First-principles data

We ran r²SCAN+rVV10 on Aea2 Si2CN4(100) on Fm-3m Pt(111) (remark: this method missed its lab check) and found that its zero-frequency relative permittivity of the film's bulk crystal in the out-of-plane direction is 5.17 and its bulk electronic dielectric constant of the film material normal to the interface is 2.85.